[DFT (r2SCAN)] MnNi2 (space group Cmcm): energy above the hull (EAH) = 69 meV/atom, cohesive energy Ec = 4.34 eV/atom, DOS(EF) = 0.55 per eV per atom, bare electronic specific heat coefficient γ = 3.93 mJ/(mol K²), ρ = 8.25 g/cm3
[DFT (r2SCAN)] zeta-Fe2N-type ditungsten carbide (W2C): energy above the hull (EAH) = 110 meV/atom, cohesive energy Ec = 7.86 eV/atom, DOS(EF) = 0.45 per eV per atom, bare electronic specific heat coefficient γ = 3.21 mJ/(mol K²), ρ = 16.89 g/cm3, formation energy with SOC = 0.016 eV/atom [lab value: W2C (P-3m1): formation enthalpy = -26.4 kJ/mol (298 K); W2C (hexagonal): cohesive energy = 8.44 eV per atom (atomization energy from thermochemical data at 298 K); W2C (β): density = 17.2 g/cm³]
[DFT (r2SCAN)] PtCu6 (space group R-3m): energy above the hull (EAH) = 52 meV/atom, cohesive energy Ec = 4.20 eV/atom, DOS(EF) = 0.29 per eV per atom, bare electronic specific heat coefficient γ = 4.83 mJ/(mol K²), ρ = 11.29 g/cm3, formation energy with SOC = -0.040 eV/atom
[DFT (r2SCAN)] Pt3Pu (space group Pm-3m): energy above the hull (EAH) = 0.0 meV/atom, cohesive energy Ec = 5.94 eV/atom, bare electronic specific heat coefficient γ = 10.44 mJ/(mol K²), ρ = 19.43 g/cm3, formation energy with SOC = -0.840 eV/atom [lab value: formation enthalpy = -219 kJ/mol, or -0.568 eV/atom (298 K, Knudsen effusion mass spectrometry)]
[PBEsol+DMFT] TiPd (space group P4/mmm), (110) surface, 9.9 Å film: electronic specific heat coefficient Cel/T = 12.150 mJ/(mol K²)
[r²SCAN, harmonic, at constant volume] hexagonal Pd2Ge: constant-volume heat capacity at 298 K (r2SCAN, harmonic approximation) = 71.7 J/(mol K)
[PBEsol+DMFT] TiPt2 (space group I4/mmm), on the lattice of HfPt2: electronic specific heat coefficient Cel/T = 5.724 mJ/(mol K²)
[PET-MAD, harmonic, on a structure that the potential relaxed and DFT didn't] Zr3LaN5 (space group Cmcm): upper-to-lower edge frequency ratio of the lowest phonon band gap (machine-learning potential, 1 if no gap) = 1, zero-point vibrational energy (ZPVE) from a machine-learning interatomic potential = 61.6 meV/atom, vibrational contribution to the entropy at T = 298 K (ML potential) = 181.8 J/(mol K)
[PET-OMAD-S (machine-learned potential)] PdSi (space group P213): lowest optical-branch frequency at the BZ center (negative for an imaginary mode) = 85.53 cm⁻¹, mean coefficient of linear thermal expansion at room temperature = 14.98 ×10⁻⁶ K⁻¹, Grüneisen parameter at room temperature = 2.756, isobaric heat capacity at room temperature = 48.12 J/(mol K), absolute entropy at 298.15 K = 65.48 J/(mol K) [lab value: PdSi (Pnma): linear thermal expansion coefficient = 16 10⁻⁶/K]
[DFT (r2SCAN)] Al2La2Ge2C (space group C2/m): energy above the hull (EAH) = 50 meV/atom, cohesive energy Ec = 4.98 eV/atom, DOS(EF) = 0.10 per eV per atom, bare electronic specific heat coefficient γ = 1.68 mJ/(mol K²), ρ = 5.57 g/cm3
[r²SCAN+rVV10] YB (space group Cmcm): molar heat capacity at constant volume at 50 K = 8.6 J/(mol K), molar heat capacity at constant volume at 100 K = 19.8 J/(mol K), molar heat capacity at constant volume at 200 K = 32.4 J/(mol K), molar heat capacity at constant volume at 298 K = 39.0 J/(mol K), molar heat capacity at constant volume at 600 K = 46.2 J/(mol K), molar heat capacity at constant volume at 1000 K = 48.4 J/(mol K)
[PBEsol+DMFT] NbSiP (space group P4/nmm): electronic specific heat coefficient Cel/T = 2.064 mJ/(mol K²)
[DFT (r2SCAN)] Pt5Ni6V (space group Immm): energy above the hull (EAH) = 57 meV/atom, cohesive energy Ec = 5.27 eV/atom, DOS(EF) = 1.00 per eV per atom, bare electronic specific heat coefficient γ = 28.4 mJ/(mol K²), ρ = 14.85 g/cm3, formation energy with SOC = -0.184 eV/atom
[DFT (r2SCAN)] BaSrPdAu (space group F-43m): energy above the hull (EAH) = 79 meV/atom, cohesive energy Ec = 3.47 eV/atom, DOS(EF) = 0.55 per eV per atom, bare electronic specific heat coefficient γ = 5.16 mJ/(mol K²), ρ = 7.68 g/cm3, formation energy with SOC = -0.624 eV/atom
[DFT (r2SCAN)] Ni2La5Sb (space group I4/mcm): energy above the hull (EAH) = 43 meV/atom, cohesive energy Ec = 4.45 eV/atom, DOS(EF) = 0.89 per eV per atom, bare electronic specific heat coefficient γ = 16.80 mJ/(mol K²), ρ = 6.83 g/cm3, formation energy with SOC = -0.517 eV/atom
[r²SCAN+rVV10] AlPTe4 (space group P-42c): molar heat capacity at constant volume at 50 K = 69.0 J/(mol K), molar heat capacity at constant volume at 100 K = 100.2 J/(mol K), molar heat capacity at constant volume at 200 K = 129.6 J/(mol K), molar heat capacity at constant volume at 298 K = 139.2 J/(mol K), molar heat capacity at constant volume at 600 K = 147.0 J/(mol K), molar heat capacity at constant volume at 1000 K = 148.8 J/(mol K)
[DFT (r2SCAN)] Cr5Si (space group Cmmm): energy above the hull (EAH) = 44 meV/atom, cohesive energy Ec = 3.75 eV/atom, DOS(EF) = 0.78 per eV per atom, bare electronic specific heat coefficient γ = 11.04 mJ/(mol K²), ρ = 6.50 g/cm3
[DFT (r2SCAN)] GaMn12Sc2Ge11 (space group P-6m2): energy above the hull (EAH) = 10 meV/atom, cohesive energy Ec = 3.84 eV/atom, DOS(EF) = 0.30 per eV per atom, bare electronic specific heat coefficient γ = 18.7 mJ/(mol K²), ρ = 7.26 g/cm3
[DFT (r2SCAN)] ZrAuZn2 (space group Cmcm): energy above the hull (EAH) = 0.0 meV/atom, cohesive energy Ec = 3.44 eV/atom, DOS(EF) = 0.48 per eV per atom, bare electronic specific heat coefficient γ = 4.56 mJ/(mol K²), ρ = 10.26 g/cm3, formation energy with SOC = -0.451 eV/atom
[DFT (r2SCAN)] In2IrZr (space group Cmcm): energy above the hull (EAH) = 93 meV/atom, cohesive energy Ec = 4.89 eV/atom, DOS(EF) = 0.22 per eV per atom, bare electronic specific heat coefficient γ = 2.12 mJ/(mol K²), ρ = 10.44 g/cm3, formation energy with SOC = -0.479 eV/atom
[DFT (r2SCAN)] InNi2Nb2 (space group P4/mbm): energy above the hull (EAH) = 79 meV/atom, cohesive energy Ec = 5.09 eV/atom, DOS(EF) = 0.68 per eV per atom, bare electronic specific heat coefficient γ = 8.05 mJ/(mol K²), ρ = 8.99 g/cm3
[r²SCAN+rVV10] ordered Ta0.5Nb0.5S2 (space group P-6m2): energy above the hull (EAH) = 7 meV/atom, DOS(EF) = 0.42 per eV per atom, bare electronic specific heat coefficient γ = 3.00 mJ/(mol K²), ρ = 5.62 g/cm3, formation energy with SOC = -1.212 eV/atom
[DFT (r2SCAN)] PtSn4:Zn,Al (1 Zn_Pt per 4 Pt sites, 3 Al_Sn per 16 Sn sites) (remark: it fails the test of stability): reaction volume change ΔV/V0 (elements → compound) = -1.75 %, formation energy = -0.234 eV/atom, reaction energy for formation from competing phases = 0.11 eV/atom
[DFT (r2SCAN)] IrRuFeNb (space group Pmmm): energy above the hull (EAH) = 67 meV/atom, cohesive energy Ec = 6.44 eV/atom, DOS(EF) = 0.58 per eV per atom, bare electronic specific heat coefficient γ = 5.48 mJ/(mol K²), ρ = 12.79 g/cm3, formation energy with SOC = -0.306 eV/atom
[r²SCAN+rVV10] Hg2RbF8 (space group C2/m): energy above the hull (EAH) = 69 meV/atom, cohesive energy Ec = 2.37 eV/atom, DOS(EF) = 0.77 per eV per atom, bare electronic specific heat coefficient γ = 20.0 mJ/(mol K²), ρ = 5.21 g/cm3, formation energy with SOC = -1.530 eV/atom
[PBEsol+DMFT] Fe3Si2 (space group R-3m), biaxially strained by -1.5% in the (0001) plane: electronic specific heat coefficient Cel/T = 53.35 mJ/(mol K²)
[DFT (r2SCAN)] CrMo4V8 (space group C2/m): energy above the hull (EAH) = 31 meV/atom, cohesive energy Ec = 4.94 eV/atom, DOS(EF) = 1.03 per eV per atom, bare electronic specific heat coefficient γ = 31.6 mJ/(mol K²), ρ = 7.83 g/cm3
[r²SCAN, harmonic, at constant volume] Be4SiO3N2 (space group I-4m2): constant-volume heat capacity at 298 K (r2SCAN, harmonic approximation) = 126 J/(mol K)
[DFT (r2SCAN)] β-copper gallium oxide (CuGaO2): molar heat capacity at constant volume at 50 K = 24.0 J/(mol K), molar heat capacity at constant volume at 100 K = 43.2 J/(mol K), molar heat capacity at constant volume at 200 K = 66.8 J/(mol K), molar heat capacity at constant volume at 298 K = 79.6 J/(mol K), molar heat capacity at constant volume at 600 K = 93.6 J/(mol K), molar heat capacity at constant volume at 1000 K = 97.2 J/(mol K)
[DFT (r2SCAN)] Pd2Au3Al2 (space group C2/m): energy above the hull (EAH) = 50 meV/atom, cohesive energy Ec = 4.15 eV/atom, DOS(EF) = 0.26 per eV per atom, bare electronic specific heat coefficient γ = 4.27 mJ/(mol K²), ρ = 12.88 g/cm3, formation energy with SOC = -0.495 eV/atom
[PBEsol+DMFT] Co2CuSn4 (space group R-3m): electronic specific heat coefficient Cel/T = 11.214 mJ/(mol K²)
[PET-OMAD-S (machine-learned potential)] BiCdLi (space group F-43m): lowest optical-branch frequency at the BZ center (negative for an imaginary mode) = 111.2 cm⁻¹, mean coefficient of linear thermal expansion at room temperature = 13.80 ×10⁻⁶ K⁻¹, Grüneisen parameter at room temperature = 1.006, isobaric heat capacity at room temperature = 72.75 J/(mol K), absolute entropy at 298.15 K = 132.54 J/(mol K)